[r²SCAN0] Mn5Si3-type Y5Si3: volume per atom = 25 Å³ per atom